At the r2SCAN+D3(BJ) level, 2H-SnS2 (P-3m1) shows a volume of the conventional unit cell of 68.90 Å³ and a number of atoms in the cell of 3.
According to MACE-MPA-0 (machine-learned potential), ZrIn2 (I4_1/amd) has a volume of the conventional unit cell (24 atoms) of 540.7 Å³.
At the r2SCAN+D3(BJ) level, La2H2ClI3 (P3m1) shows a volume of the conventional unit cell (Z = 1) of 225.3 Å³.
At the LAK level, theta-TaN (P-6m2) shows a volume of the conventional unit cell (2 atoms) of 22.13 Å³.
At the PBEsol level, Ba2Zn4Si3Ge (Amm2) shows a volume of the conventional unit cell of 400.1 Å³, a number of formula units Z of 2 and a volume per atom of 20.00 Å³.
According to r²SCAN, Li4Mg2GeSi3Te4S8 (P1) has a volume of the conventional unit cell of 533.3 Å³ and a number of formula units Z of 1.
At the PBEsol level, TiNiCu2 (P4/nmm) shows a volume of the conventional unit cell of 97.91 Å³ and a number of atoms in the cell of 8.
At the RPBE level, HoAu3 (Pmmn) shows a volume of the conventional unit cell of 165.1 Å³ and a number of formula units Z of 2.
According to r²SCAN, Zr3Pd2Cu (P4/mmm) has a volume of the conventional unit cell of 108.7 Å³ and a number of formula units Z of 1.
According to MACE-MPA-0 (machine-learned potential), LiSr4Ta2NbO12 (I4/mmm) has a volume of the conventional unit cell of 538.5 Å³ and a number of formula units Z of 2.
At the PBEsol level, AuMg4As3 (P-6m2) shows a volume of the conventional unit cell (Z = 1) of 171.8 Å³.
At the HSE06 level, TaVCuPtPd12 (Immm) shows a volume of the conventional unit cell (32 atoms) of 470.7 Å³ and a volume per atom of 14.71 Å³.
At the r²SCAN level, K2ScInI4Br2 (P-1) shows a volume of the conventional unit cell (Z = 1) of 408.5 Å³.
At the LDA level, Cs2S3 (Cmc21) shows a volume of the conventional unit cell (Z = 4) of 609.6 Å³ and a volume per atom of 30.48 Å³.
At the r2SCAN+rVV10 level, B2Cl4 (Pbca) shows a volume of the conventional unit cell (24 atoms) of 548.6 Å³.
According to PBEsol, Fe2Rh (Fd-3m) has a volume of the conventional unit cell (Z = 8) of 281.5 Å³ and a volume per atom of 11.73 Å³.